Calculations on corundum-type titanium sesquioxide with r2SCAN yield a total magnetic moment of 0.00 μB/formula unit.
Calculations on Sn4Pt [Ccce] with r2SCAN yield a total spin moment of 0.00 μB per formula unit.
With r²SCAN+rVV10, we obtain for K2Na2Zn2PbGe [Pmmn] a magnetic moment per formula unit of 0.00 μB.
Calculations on MnCsP [P4/nmm] with r²SCAN+rVV10 yield a magnetic moment of 0.00 μB/formula unit.
Calculations on IrPdZn2S5 [C2] with r²SCAN+rVV10 (remark: the magnetic order is undecided) yield a total spin moment of 0.23 μB/formula unit.
Calculations on In2Pd2Y [P2_1/m] with r2SCAN yield a magnetic moment of 0.00 μB per formula unit.
Calculations on InCu5O4 [P2/c] with r2SCAN yield a total spin moment of 0.00 μB per formula unit.
With r2SCAN, we obtain for ReCrRh6As8 [Cm] (remark: another spin order may be lower) a net magnetic moment per f.u. of 1.93 μ_B.
With PBE, we obtain for Al5Mo [R-3c] a net magnetic moment of 0.00 μB per formula unit.
Calculations on Al2Si2O7 [Pmn2_1] with HSE06 yield a total spin moment of 0.00 μB/formula unit.
Calculations on AlLa3 [Fm-3m] with PBE yield a total spin moment per formula unit of 0.00 μB.
With r2SCAN, we obtain for Li3CaF5 [Cmcm] a total magnetic moment of 0.00 μB per formula unit.
Calculations on Zr5VSb3 [P63/mcm] with r2SCAN yield a net magnetic moment per f.u. of 0.00 μ_B.
With r²SCAN+U, we obtain for MnHgTe3O12 [R-3] a magnetic moment per formula unit of 0.00 μB.
With r2SCAN, we obtain for Zn8NbHf3 [R3m] a total spin moment per formula unit of 0.00 μB.
Calculations on Pb2FeKO6 [R3] with optPBE-vdW (remark: not the ground state) yield a total spin moment per formula unit of 2.84 μB.
With r2SCAN, we obtain for SnCo3Fe4 [R-3m] a magnetic moment per formula unit of 17.37 μB.
Calculations on LaMn2Sn2 [I4/mmm] with r2SCAN yield a magnetic moment of 0.00 μB/formula unit.
Calculations on CaTi2O5 [Cmcm] with r2SCAN yield a magnetic moment of 0.00 μB per formula unit.
Calculations on TlHg3Ba [I-4m2] with r2SCAN yield a total magnetic moment of 0.00 μB/formula unit.
With r2SCAN, we obtain for Th2CN4 [Immm] a net magnetic moment of 0.00 μB/formula unit.
With r2SCAN, we obtain for CoFe3Y2Si4 [P-4m2] a total spin moment of 4.57 μB per formula unit.
With r²SCAN+U, we obtain for OsNiNa2O6 [P2_1/c] a total magnetic moment per formula unit of 0.00 μB.
Calculations on WY3O7 [C222_1] with r2SCAN (remark: the magnetic order is undecided) yield a magnetic moment of 1.00 μB/formula unit.
With r²SCANh, we obtain for Ga8Zn12Cd3Ag8SrS32 [P1] a total spin moment of 0.00 μB per formula unit.
With r2SCAN, we obtain for La2Ga3 [Cmcm] a magnetic moment of 0.00 μB per formula unit.
Calculations on α-Cr2SrO4 with r2SCAN yield a net moment of 0.00 μB/formula unit.
With r2SCAN, we obtain for AlIr5Mn2B2 [P4/mbm] a magnetic moment of 0.00 μB/formula unit.
Calculations on NbTe5 [Cmcm] with r²SCAN+rVV10 yield a net moment per formula unit of 0.00 μB.
Calculations on GaZn3Y3 [Imm2] with r2SCAN yield a magnetic moment per formula unit of 1.04 μB.
Calculations on Ti2LuScO6 [P-3m1] with PBE (remark: another spin order may be lower) yield a magnetic moment per formula unit of 1.11 μB.
With r²SCAN+rVV10, we obtain for B32O27S14 [P1] a total magnetic moment of 0.00 μB/formula unit.